{"compound": "ordered Cd0.25Zn0.75WO4", "space_group": "P2", "system": "(100) plane strained biaxially by +2%", "method": "PBEsol", "remark": "without LO-TO splitting", "top zone-centre optical mode [cm^-1]": 874}
{"compound": "Y3InS6", "space_group": "Cmc21", "method": "r2SCAN shifted to the HSE06 gap", "direct optical absorption onset E_onset at 1 μm⁻¹ [eV]": 3.34, "calculated E_onset − Eg [eV]": 0.31, "direct optical absorption onset E_onset at 10 μm⁻¹ [eV]": 3.86, "direct contribution to the absorption coefficient at 589 nm [per μm]": 0.00, "ideal solar cell efficiency for a 0.5 μm thick absorber with direct absorption only [%]": 2.0}
{"compound": "MgHg2S3", "space_group": "Cmc21", "method": "r²SCAN", "calculated VBM–CBM gap [eV]": 1.15}
{"compound": "YCo5", "space_group": "P6/mmm", "method": "r²SCAN", "D_calc [g/cc]": 7.71, "E_hull (compound itself excluded from the hull) [meV atom⁻¹]": 24, "crystal binding energy relative to isolated atoms [eV/atom]": 4.70, "measured": "density = 7.69 g/cm³ (hexagonal)"}
{"compound": "IrFe7", "space_group": "Im-3m", "method": "r²SCAN", "mean force-constant self-term for Fe [N/m]": 169, "mean force-constant self-term for Ir [N/m]": 280}
{"compound": "ordered SnS0.25Se0.5Te0.25", "space_group": "I-4m2", "method": "r²SCAN", "average volume per atom [Å^3/atom]": 28.0}
{"compound": "film of lutetium monosilicide on silicon(110), with Ir segregation", "method": "r²SCAN", "interface energy E_int [J m-2]": 0.37}
{"compound": "CdV4O10", "space_group": "Amm2", "system": "[001] axis strained uniaxially by +0.75%", "method": "r²SCAN", "average volume per atom [Å^3/atom]": 14.8}